Calculated properties

When Mn2VO9 (No. 4) is calculated with r2SCAN+U+rVV10, the largest spin moment within a sphere is 0.75 μB and the best other order less best altermagnet is -30 meV per magnetic atom. When the (010) surface of Y3CuTe5 (Pbam) is calculated with r2SCAN meta-GGA, the surface ionization energy is 5.27 eV. We ran r2SCAN with HSE06's shift on a-H27N31Si42 (ρ = 2.262 g/cm³) (remark: a learned potential made the glass; this method failed a lab check: refractive index) and found that its refractive index at 633 nm is 2.361. When LaIrF6 (No. 225) is calculated with r2SCAN meta-GGA, the field gradient Vzz (La) is 0.00 ×10²¹ V/m², the field gradient Vzz (Ir) is 0.00 ×10²¹ V/m², the field gradient Vzz (F) is 15.1 ×10²¹ V/m² and the field gradient's asymmetry (F) is 0.00. We ran HSE06+SOC on In0.375Ga0.625As/Al0.6875Ga0.3125As0.625P0.375 on In0.125Ga0.875As(001) and found that its electron barrier from the first layer into the second is 0.460 eV, its hole barrier from the first layer into the second is 0.558 eV, its calculated first layer's gap is 0.792 eV and its calculated second layer's gap is 1.81 eV. When CuV6O15 (P1) is calculated with r2SCAN+U, the elastic constant (C44) is 30.6 GPa, the elastic constant (C55) is 39.2 GPa, the elastic constant (C66) is 39.1 GPa, the elastic constant (C14) is -7.6 GPa, the elastic constant (C15) is -1.2 GPa and the elastic constant (C16) is 2.1 GPa. We ran r2SCAN+rVV10 on Mg2SnBi (No. 63) and found that its states at Fermi level with spin-orbit coupling is 0.34 per eV per atom. We ran r2SCAN meta-GGA on MgRh4Zn2Sn (No. 123) and found that its mean interband ε2 from 800 to 2500 nm is 17. When BiRhTe (No. 198) is calculated with r2SCAN meta-GGA, the electronic permittivity is 32.4, the ionic permittivity is 8.94, the refractive index is 5.69, the birefringence is 0.000, the reflectance below the gap is 0.492 and the electronic polarisability is 15.4 Å³ per formula unit. We ran r2SCAN+rVV10 on Mg3Se2S (No. 9) and found that its electrons per atom (filled shells, Se 4p) is 5.4, its band centre from the valence band top (filled shells, Se 4p) is -1.23 eV, its electrons per atom (filled shells, S 3p) is 5.5 and its band centre from the valence band top (filled shells, S 3p) is -1.74 eV. When Hf2TiNi3PdAs4 (No. 6) is calculated with r2SCAN meta-GGA, the shear modulus is 70.3 GPa, the Young's modulus is 182 GPa, the Poisson ratio is 0.29, the density is 9.43 g/cm³, the hydrostatic bulk modulus is 145 GPa and the universal anisotropy index is 0.11. We ran r2SCAN meta-GGA on Cu2Te2O5Br2 (No. 81) and found that its magnetic moment is 0.00 μB/atom. We ran HSE06 hybrid DFT on RaCe2VO5 (No. 71) and found that its calculated band gap is 1.25 eV. We ran r2SCAN meta-GGA on a (101)-oriented Y5Os4Ge10 surface (No. 127) and found that its work function is 4.04 eV. When BaScS2F (No. 123) (at 300 K) is calculated with r2SCAN meta-GGA, the lattice thermal conductivity within one 100 nm grain (a) is 3.2 W/(m K), the lattice thermal conductivity within one 100 nm grain (b) is 3.2 W/(m K) and the lattice thermal conductivity within one 100 nm grain (c) is 4.7 W/(m K). When Ca2Cu3Si (R-3m) is calculated with r2SCAN meta-GGA, the field gradient Vzz (Ca) is -0.46 ×10²¹ V/m², the field gradient's asymmetry (Ca) is 0.00, the quadrupole coupling size (Ca) is 0.457 MHz, the highest NQR line (Ca) is 0.098 MHz, the field gradient Vzz (Cu) is -2.59 ×10²¹ V/m² and the field gradient's asymmetry (Cu) is 0.09. We ran r2SCAN meta-GGA on CaHfSi2O7 (No. 5) (at 300 K) and found that its cubic forces at classical thermal displacements percent of harmonic is 13, its four phonon percent of heat carrying phonons scattering is 21 and its tunnelling percent of conductivity is 13. When Nb3MoAl2C2 (No. 156) is calculated with WC, the formation energy is -0.50 eV/atom. When Nb3AlB4 (Pmmm) is calculated with r2SCAN meta-GGA, the formation energy is -0.69 eV/atom. We ran r2SCAN meta-GGA on Hf4Ni3As8 (P-4m2) and found that its states at Fermi level with spin-orbit coupling is 0.27 per eV per atom. We ran r2SCAN meta-GGA on CaIr3Ga4 (No. 123) and found that its mean Bader basin volume (Ca) is 13.2 Å³, its mean Bader basin volume (Ir) is 24.8 Å³ and its mean Bader basin volume (Ga) is 13.8 Å³. We ran r2SCAN meta-GGA on Rb2PdAuO4 (No. 38) and found that its magnetisation is 0.068 T. When TiCoPtGa (No. 119) (at 2 GPa) is calculated with DFT (PBEsol) (remark: without LO-TO splitting), the highest zone-center phonon is 292 cm-1. We ran r2SCAN+rVV10 on stannite Cu2CdSiTe4 (I-42m) (remark: without LO-TO splitting) and found that its highest zone-center phonon is 356 cm-1. We ran r2SCAN meta-GGA on YMg5Sn6 (No. 12) and found that its colour CIELAB (L*) is 85, its colour CIELAB (a*) is 0.00, its colour CIELAB (b*) is -2 and its colour CIELAB (C*) is 2. When Y replacing Ce in zircon-type cerium(IV) orthosilicate is calculated with r2SCAN with HSE06 band edges (remark: further charges may be stable), the zero phonon line (electron capture at charge 0) is 2.68 eV, the relaxation energy (electron capture at charge 0) is 0.72 eV, the mean phonon energy (electron capture at charge 0) is 64 meV, the lower bound on the Huang Rhys factor (electron capture at charge 0) is 11.3, the classical barrier to nonradiative capture (electron capture at charge 0) is 1.35 eV and the emission peak if radiative (electron capture at charge 0) is 1.97 eV. We ran r2SCAN meta-GGA on La2Cu4GaAl3 (No. 115) and found that its states at the Fermi level per eV per atom of its element (La 5d) is 1.33, its states at the Fermi level per eV per atom of its element (La 4f) is 0.086, its states at the Fermi level per eV per atom of its element (Cu 3d) is 0.15, its states at the Fermi level per eV per atom of its element (Ga 4s) is 0.036, its states at the Fermi level per eV per atom of its element (Ga 4p) is 0.50 and its states at the Fermi level per eV per atom of its element (Al 3p) is 0.70. When the Pt2Si/Si(001) interface, with Er segregated at the interface is calculated with r2SCAN with HSE06 band edges (remark: this method failed its lab check; 4f levels left out), the electron barrier is 0.48 eV and the hole barrier is 0.64 eV. We ran r2SCAN meta-GGA on LaTiSbO6 (No. 149) (remark: signs depend on the cell's orientation) and found that its piezoelectric stress coefficient (e14) is -0.28 C/m² and its piezoelectric stress coefficient (e22) is -0.15 C/m². We ran PET-OMat-S (machine-learned potential) on Ag2Ni3In (No. 166) and found that its elastic constant C44 is 38.16 GPa, its Poisson's ratio (Hill average) is 0.351, its longitudinal speed of sound in a polycrystal is 4.230 km/s, its transverse speed of sound in a polycrystal is 2.027 km/s and its elastic Debye temperature is 275.1 K. We ran r2SCAN meta-GGA on Ba2Bi3 (No. 71) and found that its density is 7.61 g/cm³, its energy above competing phases is -10 meV/atom, its cohesive energy is 3.12 eV/atom and its states at Fermi level is 0.46 per eV per atom. We ran r2SCAN+D4 on Li2AgPS4 (No. 121) and found that its static dielectric constant is 7.3.